Al3Ru4Cr in P4/mmm | r²SCAN | field gradient Vzz (Cr) -2.51 ×10²¹ V/m² | field gradient's asymmetry (Cr) 0.00 | quadrupole coupling size (Cr) 9.11 MHz | highest NQR line (Cr) 4.56 MHz
MgPtIn in P-62m | r²SCAN | field gradient Vzz (Mg) -1.33 ×10²¹ V/m² | field gradient's asymmetry (Mg) 0.13 | quadrupole coupling size (Mg) 6.38 MHz | highest NQR line (Mg) 1.91 MHz | field gradient Vzz (In) -2.85 ×10²¹ V/m² | field gradient's asymmetry (In) 0.45
Al8Ni2Ca in Pbam | r²SCAN | field gradient Vzz (Ca) -1.45 ×10²¹ V/m² | field gradient's asymmetry (Ca) 0.75 | quadrupole coupling size (Ca) 1.43 MHz | highest NQR line (Ca) 0.289 MHz
Na2ZnCl4 in Pnma | r²SCAN | field gradient Vzz (Zn) -1.66 ×10²¹ V/m² | field gradient's asymmetry (Zn) 0.37 | quadrupole coupling size (Zn) 4.89 MHz | highest NQR line (Zn) 1.43 MHz